Simulation summary

CrMnAl4 (P4/mmm) by r²SCAN → magnetic moment 0.07 μB per atom
CaLa5Sn3 (P63/mcm) by r²SCAN → magnetic moment 0.38 μB per atom
Y4MnGe8 (Pmm2) by r²SCAN → magnetic moment 0.00 μB per atom
Sr2ScSbO6 (P21/c) by r²SCAN → magnetic moment 0.00 μB per atom
Mn6Pd7Al5 (P-62m) by r²SCAN → magnetic moment 0.00 μB per atom
Sn₂CoAuNi₈ (P3m1, no. 156) by LDA → magnetic moment 0.17 μB per atom
NbTi₃Hf₂C₂N₄ (P3̄m1, no. 164) by PBEsol → magnetic moment 0.00 μB per atom
Ti4NiInN2 (P-6m2) by r²SCAN → magnetic moment 0.01 μB per atom
InDyI₃Cl (P2₁/c, no. 14) by r2SCAN+rVV10 (remark: 4f moments left out) → magnetic moment 0.00 μB per atom
Ce(H₂PO₂)₃·H₂O (P1̄, no. 2) by r2SCAN+rVV10 → magnetic moment 0.05 μB per atom
Ag₂GdO₄ (C2/c, no. 15) by r²SCAN → magnetic moment 0.00 μB per atom
Pd₅Fe (Cmmm, no. 65) by r²SCAN → magnetic moment 0.88 μB per atom
ZrV3O9 (Cc) by r2SCAN+U → magnetic moment 0.08 μB per atom
CaCo2AsP (I4mm) by r²SCAN → magnetic moment 0.30 μB per atom
MnSiO3 (R-3), -0.8% biaxial strain in the (0001) plane by r²SCAN → magnetic moment 0.00 μB per atom
WMnIr2 (I4/mmm) by r²SCAN → magnetic moment 0.00 μB per atom